DFT results

* BiAs (Fm-3m): PBE unit-cell volume 219.5 Å³, number of formula units Z 4
* Co₃Mn₃AsP₂ (P-62m): PET-OMat-S (machine-learned potential) unit-cell volume (9 atoms) 107.2 Å³
* In2AlNAs2 (Imm2): PET-OMat-S (machine-learned potential) unit-cell volume 262.8 Å³, number of formula units Z 2
* AgBr3 (R-3m): PET-OMat-S (machine-learned potential) unit-cell volume (hexagonal axes, 12 atoms) 394.8 Å³
* AgPd₅ (C2/m): r2SCAN+D3(BJ)-ATM unit-cell volume 181.6 Å³, number of atoms in the cell 12
* InNi₂Ca₂ (C2/c): r2SCAN unit-cell volume (Z = 4) 416.4 Å³, volume per atom 20.82 Å³
* Pb₃Y₅ (P6₃/mcm): revTPSS unit-cell volume (Z = 2) 461.9 Å³, volume per atom 28.87 Å³
* Ba2MnB2O6 (C2/m): r2SCAN (remark: not the ground state) unit-cell volume 285.1 Å³, number of formula units Z 2
* AlGaI₂Cl₂ (Cmcm): r2SCAN+D4 unit-cell volume 852.5 Å³, number of formula units Z 4
* CaCo2Ge2 (I4/mmm): PBEsol+U unit-cell volume 157.2 Å³, number of formula units Z 2
* rock-salt hafnium nitride: TPSS unit-cell volume (Z = 4) 92.73 Å³
* LaYRhCu (Amm2): r2SCAN+rVV10 unit-cell volume (Z = 2) 178.4 Å³